Formula  Symmetry  Functional  Remark  Result
MgCd₂S₃  Imm2  PET-OMAD-S (machine-learned potential)  -  unit cell volume 287.5 Å³; number of formula units Z 2
Ni₈TiZr₃  Immm  EAM (force field)  doubtful: it relaxed to a cell whose proportions differ from the given one's by over 8%  unit cell volume 325.1 Å³; number of formula units Z 2; volume per atom 13.54 Å³
Ir₃Pd₃Cr₂  Fmmm  DFT-PBEsol  -  unit cell volume 438.3 Å³; number of atoms in the cell 32
half-Heusler BeLiAs  -  DFT-HSE06  -  unit cell volume (Z = 4) 170.6 Å³; volume per atom 14.22 Å³
Zr₆In₂C₃Bi₄  C2/m  DFT-r2SCAN  -  unit cell volume (Z = 2) 659.7 Å³; volume per atom 21.99 Å³
GaAu₅P  P4/mmm  MACE-MPA-0 (machine-learned potential)  -  unit cell volume 127.8 Å³; number of atoms in the cell 7
B2 NiAl  Pm-3m  AM05  -  unit cell volume (2 atoms) 23.56 Å³
Zn2STe  R3m  DFT-r2SCAN  -  unit cell volume (hexagonal axes) 287.6 Å³; number of atoms in the cell 12